r2SCAN meta-GGA gives delafossite copper indium oxide (R-3m, No. 166) a Frohlich binding (hole) of 147 meV and a Frohlich binding (electron) of 51 meV.

r2SCAN+U gives V4Cs2O9 (I-42d, No. 122) a calculated band gap of 2.22 eV.

r2SCAN+rVV10 predicts that Ca3PN(110) [Pm-3m] with a CuAl(001) [C2/m] overlayer (remark: this method failed a lab check: work of separation) has a work of separation of 1.90 J/m².

r2SCAN meta-GGA gives Fe3CsTe3 (P-3, No. 147) a formation energy of -0.38 eV per atom.

HSE06 hybrid DFT predicts that MnCrHf2 (Fm-3m, No. 225) has a density of states within about 0.2 eV of the Fermi level of 0.274 states/eV per atom, a spin polarisation near the Fermi level of -65.23 % and a largest spin moment on one atom of 3.241 μB.

r2SCAN+rVV10 gives C6H18Cl4P2Re (P2_1/c, No. 14) a magnetisation of 0.099 T.

HSE06 hybrid DFT predicts that NbScSr2O6 (C2/m, No. 12) has an electronic permittivity of 4.22, a refractive index of 2.05, a birefringence of 0.012, a reflectance below the gap of 0.119 and an electronic polarisability of 16.2 Å³ per formula unit.

DFT-LDA predicts that Rb2TlNO4 (Imm2) has a formation energy of -1.06 eV per atom.

r2SCAN meta-GGA gives Pu2CsO8 (P1, No. 1) a formation energy of -2.11 eV per atom.

r2SCAN meta-GGA predicts that Ga2LiKCs4F12 (R-3m, No. 166) has an electronic permittivity of 2.20, an ionic permittivity of 4.99, a refractive index of 1.48, a birefringence of 0.007, a reflectance below the gap of 0.038 and an electronic polarisability of 23.9 Å³ per formula unit.

r2SCAN+SOC gives n-type conduction in TiGaLaO5 (C2/c, No. 15) a highest power factor over relaxation time (300 K) of 20 ×10¹⁰ W/(m K² s), a highest power factor over relaxation time (600 K) of 41 ×10¹⁰ W/(m K² s) and a highest power factor over relaxation time (900 K) of 50 ×10¹⁰ W/(m K² s).

HSE06+SOC gives Ga4YLi (P-6m2, No. 187) a undoped carriers of each sign (300 K) of 2.6e+20 per cm³, a undoped carriers of each sign (600 K) of 2.8e+20 per cm³ and a undoped carriers of each sign (900 K) of 3.1e+20 per cm³.

r2SCAN meta-GGA predicts that Al4Co4SiGe (C2/m, No. 12) has a density of 5.702 g/cm³, a mean distance to the nearest neighbour of 2.379 Å, a lattice constant a of 11.91 Å, a lattice constant b of 3.901 Å, a lattice constant c of 6.766 Å and a β of the conventional cell of 124.6 °.

r2SCAN+U gives VP2O7 (P-1) a Curie temperature of 12 K, a mean field temperature of 19 K, a Curie Weiss temperature of 19 K, a magnon bandwidth of 15 meV, a spin wave stiffness of 33 meV Å² and an exchange stiffness of 0.10 pJ/m.

r2SCAN+SOC predicts that a neutral Ne interstitial in Ag2GaAl6 (C2/m) (27-atom cell) has a density of states within about 0.4 eV of the Fermi level of 0.315 states/eV per atom.

r2SCAN+rVV10 with HSE06 band edges predicts that Ga on Ge's site in Sc2GeSe4 (Fd-3m) (in the growth that favours it most) has a formation energy with Fermi level at valence band top (charge +1) of -0.38 eV.

r2SCAN meta-GGA predicts that CdAg2O4 (I4_1/amd, No. 141) has a highest phonon frequency of 634 cm-1, a highest longitudinal phonon frequency at gamma of 630 cm-1, a mean phonon frequency of 311 cm-1, a Debye temperature of the mean phonon frequency of 596 K, a widest phonon gap of 55 cm-1 and a zero point energy of 57.8 meV/atom.

vdW-DF3-opt2 predicts that SnInAu (Pmn2_1, No. 31) (remark: doubtful: it includes the strain energy of another functional's geometry) has a formation energy of -0.14 eV per atom.

r2SCAN+U gives CoNi2O4 spinel (Fd-3m, No. 227) a site moments (Ni) of -1.33 μB, a site moments (Co) of 2.71 μB and a site moments (O) of 0.19 μB.

r2SCAN meta-GGA gives Ca5Ta4O15 (P-3c1) a rms displacement along one axis at 0 K (Ca) of 0.049 Å, a rms displacement along one axis at 0 K (Ta) of 0.026 Å and a rms displacement along one axis at 0 K (O) of 0.057 Å.

TASK predicts that Au2Cs3I (Immm, No. 71) has a calculated band gap of 4.92 eV.

r2SCAN meta-GGA predicts that Hf4AlSnN2 (P-6m2) has a unscreened plasma energy of free electrons of 4.51 eV, a least unscreened plasma energy over polarisations of 2.98 eV, a lowest plasmon of 16.71 eV, a sunlight absorbed by an opaque piece of 43 %, a daylight through a 10 nm film of 23 % and a width of hyperbolic range of 0.00 eV.

rVV10 gives ZrHf2SSe5 (Cm, No. 8) ((001)-plane biaxial strain: -1%) a calculated band gap of 0.38 eV.

r2SCAN+rVV10 with HSE06 band edges predicts that Li replacing Zn (LiZn) in wurtzite zinc telluride (P6_3mc, No. 186) (growth conditions giving the lowest defect formation energy) has a formation energy with Fermi level in mid gap of -0.26 eV.